According to HSEsol, BiBa$_{6}$B$_{3}$S$_{12}$ in P2$_{1}$/c has a computed E$_{g}$ of 3.35 eV.
According to r2SCAN+SOC, Al$_{2}$Ga$_{2}$As$_{2}$PSb in P2 has a computed E$_{g}$ of 0.73 eV.
According to HSE, Cu$_{3}$P$_{4}$O$_{14}$ in P2$_{1}$/c has a computed E$_{g}$ of 0.28 eV.
At the MS-PBEl level, Pb$_{2}$CaTeO$_{6}$ in C2/m shows a computed E$_{g}$ of 2.67 eV.
At the HSE level, TiCdAg$_{2}$S$_{2}$Te$_{2}$ in Fmm2 shows a computed E$_{g}$ of 0.77 eV.
According to HSE, WZnSr$_{2}$O$_{6}$ in I4/m has a computed E$_{g}$ of 4.60 eV.
According to DFT-LDA, RhCdTlCl$_{6}$ in P312 (biaxial ε$_{∥}$ = +0.5%, (10$\bar{1}$0) plane) has a computed E$_{g}$ of 1.51 eV.
According to HSE, Al$_{4}$CoCa$_{3}$O$_{10}$ in Pca2$_{1}$ has a computed E$_{g}$ of 3.96 eV.
At the HSE level, C16H34Cu2N8O2PtS4 in P-1 shows a computed E$_{g}$ of 3.19 eV.
At the HSE level, MnN$_{2}$S$_{2}$ in P$\bar{1}$ shows a computed E$_{g}$ of 0.99 eV.
At the HSE06+D3 level, TlLiO in Pmmn shows a computed E$_{g}$ of 1.20 eV.
According to HSE, AlBiCaO$_{4}$ in C2/m has a computed E$_{g}$ of 4.91 eV.
At the HSE level, Cu2HgGeS2Te2 in C2 (on the lattice of Cu2HgSnS2Te2) shows a computed E$_{g}$ of 0.50 eV.
At the HSE level, ZnYSr in P4/nmm shows a computed E$_{g}$ of 0.00 eV.
According to HSE, MnP4O12 in C2/c has a computed E$_{g}$ of 1.98 eV.
According to HSE, C$_{9}$H$_{8}$N$_{4}$ in P2$_{1}$ has a computed E$_{g}$ of 2.86 eV.